Simulation summary

MACE-MPA-0+D3(BJ) (machine-learned potential) gives Li2BiNbO6 [R-3] a cell volume V (hexagonal axes) of 348.3 Å³, a number of atoms in the cell of 30 and a volume per atom of 11.61 Å³.